DFT results

r²SCAN+rVV10 run on CoPt(001)/TbMg(100) junction finished: work of separation = 4.44 J/m2, minimum distance across the interface d_min = 2.84 Å, contact potential difference V_CPD = 2.33 eV
r²SCAN+rVV10 run on Al(111)/K2Te(111) junction, lattice match 2 (remark: this method failed a lab check: work of separation) finished: work of separation = 0.307 J/m2